{"formula": "tetragonal TiSnO4", "sg": "I-4m2, no. 119", "xc": "r²SCAN", "powder d_eff [pm/V]": 7.68, "largest nonlinear optical coefficient d with fundamental and second harmonic polarised in the same direction [pm/V]": 10.5, "Miller's ratio [pm/V]": 0.136}
{"formula": "tetragonal AgInGeS4", "sg": "I-4, no. 82", "xc": "r²SCAN", "powder d_eff [pm/V]": 21.0, "largest nonlinear optical coefficient d with fundamental and second harmonic polarised in the same direction [pm/V]": 28.7, "Miller's ratio [pm/V]": 0.196}
{"formula": "trigonal Zn5SeS4", "sg": "P3m1, no. 156", "xc": "r²SCAN", "powder d_eff [pm/V]": 6.28, "largest nonlinear optical coefficient d with fundamental and second harmonic polarised in the same direction [pm/V]": 13.3, "Miller's ratio [pm/V]": 0.066}
{"formula": "Zn2Sc2O5", "sg": "R3m", "xc": "r²SCAN", "powder d_eff [pm/V]": 2.69, "largest nonlinear optical coefficient d with fundamental and second harmonic polarised in the same direction [pm/V]": 3.88, "Miller's ratio [pm/V]": 0.090}
{"formula": "tetragonal Tl2CdSnTe4", "sg": "I-42m, no. 121", "xc": "r²SCAN", "powder d_eff [pm/V]": 71.4, "largest nonlinear optical coefficient d with fundamental and second harmonic polarised in the same direction [pm/V]": 97.6, "Miller's ratio [pm/V]": 0.058}
{"formula": "KCu2NbS4", "sg": "Ama2", "xc": "r²SCAN", "powder d_eff [pm/V]": 6.64, "largest nonlinear optical coefficient d with fundamental and second harmonic polarised in the same direction [pm/V]": 9.39, "Miller's ratio [pm/V]": 0.103}
{"formula": "MgHgTe2", "sg": "Pmn21", "xc": "r²SCAN", "powder d_eff [pm/V]": 87.0, "largest nonlinear optical coefficient d with fundamental and second harmonic polarised in the same direction [pm/V]": 136, "Miller's ratio [pm/V]": 0.272}
{"formula": "Cs3Ta(O2)4", "sg": "I-42m", "xc": "r²SCAN", "powder d_eff [pm/V]": 0.90, "largest nonlinear optical coefficient d with fundamental and second harmonic polarised in the same direction [pm/V]": 1.23, "Miller's ratio [pm/V]": 0.167}